[r2SCAN+rVV10] monoclinic PdSiSe₃ (C2/m): convex hull distance ΔE_hull = 0.0 meV atom⁻¹, cohesive energy (E_coh) = 3.93 eV per atom, ρ_calc = 5.17 g/cm³
[r2SCAN] orthorhombic Ir₂GeAs (Pmc2₁): magnitude of the As quadrupole coupling constant = 73.7 MHz, highest NQR transition frequency for As = 41.9 MHz
[r2SCAN] MnNiPd6 (P4/mmm): per-atom electron population of the occupied Mn(3d) states = 5.4, occupied Mn 3d band center relative to the Fermi level = -2.94 eV, per-atom electron population of the occupied Ni(3d) states = 8.7, occupied Ni 3d band center relative to the Fermi level = -1.97 eV, per-atom electron population of the occupied Pd(4d) states = 9.3, occupied Pd 4d band center relative to the Fermi level = -2.81 eV
[r2SCAN+rVV10] Sr3Mg2As4 (C2/m): Vzz at the Mg nucleus = -0.61 ×10²¹ V/m², EFG asymmetry parameter η at the Mg site = 0.79, magnitude of the Mg quadrupole coupling constant = 2.94 MHz, highest NQR transition frequency for Mg = 0.805 MHz
[r2SCAN, with independent particles] cubic AlRu₂Ge (Fm-3m): extinction coefficient κ of the film at a wavelength of 193 nm = 1.36, film RI at 193 nm = 2.74, film thickness required to reach an optical density of 3 at 193 nm = 75 nm
[r2SCAN] orthorhombic PbZn₅Pr₂ (Cmcm): per-atom electron population of the occupied Pb(6p) states = 3.4, occupied Pb 6p band center relative to the Fermi level = -2.09 eV
[r2SCAN] orthorhombic Sn₂RhRu₃Fe₂ (Amm2): total magnetic moment per atom = 1.3 Bohr magnetons per atom
[r2SCAN+U] monoclinic Cu₅Cr₂O₁₈P₄ (C2/m): total magnetic moment per atom = 0.0 Bohr magnetons per atom
[r2SCAN with spin–orbit coupling] monoclinic AgGaSe₂O₈ (C2/m), hole carriers (remark: The holes are so heavy that they may hop rather than move in bands, which the calculation assumes): Seebeck coefficient at 900 K and a carrier concentration of 1e+18 cm⁻³ = 832 μV K⁻¹, Seebeck coefficient at 900 K and a carrier concentration of 1e+19 cm⁻³ = 636 μV K⁻¹, Seebeck coefficient at 900 K and a carrier concentration of 1e+20 cm⁻³ = 437 μV K⁻¹, Seebeck coefficient at 900 K and a carrier concentration of 1e+21 cm⁻³ = 237 μV K⁻¹
[r2SCAN+U] tetragonal Ca₃CoSe₄O₁₂ (I4₁/a): hole effective mass in the ab plane = 6.4 m_e
[r2SCAN+rVV10] As2Te3 (P-3c1): energy barrier for interlayer sliding = 2.15 meV Å⁻²
[r2SCAN+rVV10] triclinic C₁₆H₂₂Br₂N₂ (P-1): hole effective mass at 14° from [01−1] = 2.3 m_e, hole effective mass at 19° from [011] = 11 m_e, effective hole mass along a direction tilted 10° from the normal to the b–c plane = 20 m_e
[r2SCAN+rVV10 with HSE06 band edges] I-43d Bi4Ge3O12(100) on P21/c TaON(100): valence band offset Ev(film) − Ev(substrate) = -0.550 eV
[r2SCAN+rVV10] amorphous Ge24Se55Te21 (remark: a learned potential made the glass): vibrational specific heat (harmonic, T = 100 K) = 0.201 kJ/(kg K), vibrational specific heat (harmonic, T = 150 K) = 0.237 kJ/(kg K), vibrational specific heat (harmonic, T = 200 K) = 0.255 kJ/(kg K), vibrational specific heat (harmonic, T = 250 K) = 0.265 kJ/(kg K), vibrational specific heat (harmonic, T = 300 K) = 0.270 kJ/(kg K), vibrational specific heat (harmonic, T = 400 K) = 0.276 kJ/(kg K)
[r2SCAN] tetragonal RhPdBaGe₂ (I-4m2): heat of formation = -0.7 eV per atom
[r2SCAN] orthorhombic FeVSi (Pnma): ρλ product along the least favorable axis = 33.3 ×10⁻¹⁶ Ω m²
[r2SCAN+U+rVV10] monoclinic MnRbGeBr₅ (C2/c): heat of formation = -1.1 eV per atom
[r2SCAN] Ti5W (P-62m): σ_abs/V for a small spherical nanoparticle in water at λ = 400–700 nm = 12 μm²/μm³, σ_abs/V for a small spherical nanoparticle in water at λ = 700–1350 nm = 3.5 μm²/μm³
[HSE06 with spin–orbit coupling] orthorhombic Ta₃NaN₅ (Cmcm), hole carriers: Seebeck coefficient at 900 K and a carrier concentration of 1e+18 cm⁻³ = 9 μV K⁻¹, Seebeck coefficient at 900 K and a carrier concentration of 1e+19 cm⁻³ = 9 μV K⁻¹, Seebeck coefficient at 900 K and a carrier concentration of 1e+20 cm⁻³ = 8 μV K⁻¹, Seebeck coefficient at 900 K and a carrier concentration of 1e+21 cm⁻³ = 1 μV K⁻¹
[r2SCAN+rVV10] monoclinic U₂AcCs₃Te₆ (C2/m): Vzz at the Ac nucleus = 6.86 ×10²¹ V/m², EFG asymmetry parameter η at the Ac site = 0.09
[PBEsol on HSE06 bands with spin–orbit coupling] rhombohedral ZnAlInO₄ (R3m): isotropic average of the electron mobility at room temperature = 265.7 cm²/(V s), μe,ab (300 K) = 282.0 cm²/(V s), c-axis electron mobility μn (300 K) = 233.1 cm²/(V s)
[r2SCAN] rhombohedral Sc₂GeS (R-3m): reflectance at a wavelength of 450 nm = 38 %, reflectance at a wavelength of 550 nm = 44 %, reflectance at a wavelength of 633 nm = 43 %, reflectance at a wavelength of 650 nm = 44 %
[r2SCAN] monoclinic Sc₄SbAs₂Se (P2/m): real permittivity ε′ at 633 nm = 8.3, imaginary dielectric function ε2(633 nm) = 10
[HSE06] monoclinic ZnGaInO₄ (P2/m), N_O-Al_Zn complex, atomically ordered alloy (remark: Al_Zn–N_O(+5) has rearranged away from the named sites; Al_Zn–N_O(+5) may not be converged; the host may rearrange around Al_Zn–N_O(+5)): μ_spin(q = +5) = 1 μ_B
[r2SCAN] hexagonal Nb₅Si₃B (P6₃/mcm): Drude plasma frequency = 3.6 eV, rms Fermi velocity = 0.39 ×10⁶ m/s, ħω_ln = 25 meV, Allen–Dynes root-mean-square phonon frequency ω2 = 31 meV, electron-phonon coupling constant λ times mean square phonon energy = 460 meV², λ-weighted median phonon energy = 22 meV
[r2SCAN+U+rVV10] K3Ag2NiCl8 (P-3m1): total magnetic moment per atom = 0.1 Bohr magnetons per atom
[PET-MAD-S 1.6+D3(BJ) (machine-learned potential)] tetragonal Sr₄TeSe₃ (I4/mmm): heat of formation = -2.3 eV per atom
[r2SCAN] monoclinic TaLaON₂ (P2₁/c): V/N = 13 Å³/atom
[MS1] tetragonal NbNO₅ (P4/nmm): hole conductivity effective mass (directional harmonic mean) = 2.263 m_e
[r2SCAN] rhombohedral HfMgP₂ (R-3m): second-order elastic constant C11 = 186 GPa, second-order elastic constant C12 = 48.3 GPa, second-order elastic constant C13 = 58.9 GPa, second-order elastic constant C33 = 158 GPa, second-order elastic constant C44 = 54.0 GPa, second-order elastic constant C14 = 9.2 GPa
[r2SCAN] rhombohedral Zr₅Hf₃N₈ (R-3m): theoretical band-gap energy (incl. SOC) = 0.00 eV
[HSE06] V3Cu (Cmmm), at 10 GPa: theoretical band gap = 0.0 eV